DFT results

* tetragonal Ga6 Mn1 Y1 (P4/mmm, no. 123): r2SCAN electronic density of states at the Fermi level N(EF) 0.21 per eV per atom
* orthorhombic Ba3 Rh4 Sb4 (Immm, no. 71): r²SCAN+rVV10 electronic density of states at the Fermi level N(EF) 0.66 per eV per atom
* tetragonal Au1 Ga1 Rh2 (P4/mmm, no. 123): r2SCAN electronic density of states at the Fermi level N(EF) 0.69 per eV per atom
* monoclinic Pd4 Sn1 Y1 (C2/m, no. 12): r2SCAN electronic density of states at the Fermi level N(EF) 0.37 per eV per atom
* rhombohedral Ni4 Ti3 Zn1 (R-3m, no. 166): r2SCAN electronic density of states at the Fermi level N(EF) 0.81 per eV per atom
* monoclinic Co7 Fe3 (C2/m, no. 12): r2SCAN electronic density of states at the Fermi level N(EF) 0.71 per eV per atom
* Y12Cu5In (Immm): r2SCAN electronic density of states at the Fermi level N(EF) 0.76 per eV per atom
* orthorhombic Bi1 Mg5 Sc6 (Cmmm, no. 65): r2SCAN electronic density of states at the Fermi level N(EF) 0.75 per eV per atom
* monoclinic Ag2 Al1 Ca8 (C2/m, no. 12): r2SCAN electronic density of states at the Fermi level N(EF) 0.60 per eV per atom
* hexagonal Ag1 Al3 Zn3 (P6_3/m, no. 176): r2SCAN electronic density of states at the Fermi level N(EF) 0.37 per eV per atom
* MgPd3Al6 (P21/m): r2SCAN electronic density of states at the Fermi level N(EF) 0.27 per eV per atom
* orthorhombic B4 Mo1 Ta2 Ti3 (Amm2, no. 38): r2SCAN electronic density of states at the Fermi level N(EF) 0.53 per eV per atom
* monoclinic C1 La4 Zn1 (C2/c, no. 15): r2SCAN electronic density of states at the Fermi level N(EF) 0.86 per eV per atom
* orthorhombic Al11 Sr3 (Immm, no. 71): r2SCAN electronic density of states at the Fermi level N(EF) 0.38 per eV per atom
* tetragonal Fe3 Rh12 Ru1 (P4/mmm, no. 123): r2SCAN electronic density of states at the Fermi level N(EF) 0.85 per eV per atom
* rhombohedral ordered Ba0.25Ca0.75Mg2 (R3m, no. 160): r2SCAN electronic density of states at the Fermi level N(EF) 0.73 per eV per atom
* hexagonal Al3 Hf5 Zr1 (P6_3/mcm, no. 193): r2SCAN electronic density of states at the Fermi level N(EF) 0.79 per eV per atom
* monoclinic Au1 S2 Te1 Y4 (P2/m, no. 10): r2SCAN electronic density of states at the Fermi level N(EF) 0.48 per eV per atom
* La3Ni2Ru4 (P-1): r2SCAN electronic density of states at the Fermi level N(EF) 0.69 per eV per atom
* tetragonal Mn2 N1 Ru1 Zn1 (P4/mmm, no. 123): r2SCAN electronic density of states at the Fermi level N(EF) 0.61 per eV per atom
* triclinic In2 Sc13 (P-1, no. 2): r2SCAN electronic density of states at the Fermi level N(EF) 0.96 per eV per atom
* tetragonal Hf1 Pt5 Zn2 (I4/mmm, no. 139): r2SCAN electronic density of states at the Fermi level N(EF) 0.34 per eV per atom
* orthorhombic Fe3 Rh4 Zn1 (Pmmm, no. 47): r2SCAN electronic density of states at the Fermi level N(EF) 0.30 per eV per atom
* CoIr2 (Cm): r2SCAN electronic density of states at the Fermi level N(EF) 0.83 per eV per atom